Sn₂GeTeSe₃ (Cm) was studied in r²SCAN, where its unit cell volume (14 atoms) equals 382.1 Å³.
KTi₂Bi₂H (P4/mmm) was studied in PBEsol, where its unit cell volume (Z = 1) equals 138.4 Å³.
GdSn₂₂TaO₄₈ (Cmm2) was studied in r²SCAN, where its unit cell volume equals 1760 Å³ and its number of formula units Z equals 2.
Zn₃O₂Te (Cmc2₁) was studied in r2SCAN+rVV10, where its unit cell volume (24 atoms) equals 375.6 Å³ and its volume per atom equals 15.65 Å³.
Within GFN1-xTB (tight binding), AlP (P6̄m2) is found to have a unit cell volume of 36.27 Å³ and a number of formula units Z of 1.
LaScNb₂O₈ (I4̄) was studied in r²SCAN, where its unit cell volume (24 atoms) equals 300.1 Å³.
GdIn (P4/mmm) was studied in r²SCAN, where its unit cell volume (Z = 1) equals 53.80 Å³.
Within r²SCAN, Li₂Zn₂InGaP₄ (Pmm2) is found to have a unit cell volume of 184.7 Å³ and a number of formula units Z of 1.
TaFe₂B₂ (I4/mmm) was studied in r2SCAN+rVV10, where its unit cell volume equals 98.60 Å³, its number of atoms in the cell equals 10 and its volume per atom equals 9.860 Å³.
Within PBEsol, Mg₃ZrHf₂O₉ (P4/mmm) is found to have a unit cell volume of 200.2 Å³ and a number of atoms in the cell of 15.
Within r²SCAN, LaInHgTe₃ (Cmcm) is found to have a unit cell volume of 838.2 Å³, a number of formula units Z of 4 and a volume per atom of 34.92 Å³.
Within r2SCAN0, Ga₃AlPAs₃ (R3m) is found to have a unit cell volume (hexagonal axes) of 524.5 Å³ and a number of formula units Z of 3.
La₅AsSe₄ (I4/mmm) was studied in r2SCAN+rVV10, where its unit cell volume equals 567.2 Å³, its number of atoms in the cell equals 20 and its volume per atom equals 28.36 Å³.
Within PBE, KMgLaMoO₆ (F4̄3m) is found to have a unit cell volume of 501.6 Å³ and a number of formula units Z of 4.
BeCdSn2As4 (I-42m) was studied in r²SCAN, where its unit cell volume (Z = 2) equals 400.3 Å³ and its volume per atom equals 25.02 Å³.
ordered Mg₀.₅Zn₀.₅S (P4̄m2) was studied in r²SCAN, where its unit cell volume (4 atoms) equals 84.20 Å³ and its volume per atom equals 21.05 Å³.
Within r²SCAN, SmH₂Cl (R3̄m) is found to have a unit cell volume (hexagonal axes) of 172.6 Å³, a number of formula units Z of 3 and a volume per atom of 14.38 Å³.
Within SevenNet-l3i5+D3(BJ) (machine-learned potential), Al4As3Sb (Cm) is found to have a unit cell volume of 782.8 Å³ and a number of atoms in the cell of 32.
ordered Ge₀.₅Si₅.₅C (R3m) was studied in PBEsol, where its unit cell volume (hexagonal axes, 42 atoms) equals 725.7 Å³.
Within r²SCAN, Pb₂InTaO₆ (P2₁/c) is found to have a unit cell volume (40 atoms) of 555.6 Å³.
L21 NbRu₂Ga was studied in vdW-DF-cx, where its unit cell volume (16 atoms) equals 233.7 Å³.
Ti₂In₂N (C2/m) was studied in PBEsol, where its unit cell volume (Z = 2) equals 161.5 Å³ and its volume per atom equals 16.15 Å³.
Within r2SCAN+rVV10, C₈H₁₂MnN₂O₄S (Pmc2₁) is found to have a unit cell volume (Z = 2) of 515.2 Å³.
Hf4WC2N3 (I4mm) was studied in OFR2, where its unit cell volume equals 227.6 Å³, its number of formula units Z equals 2 and its volume per atom equals 11.38 Å³.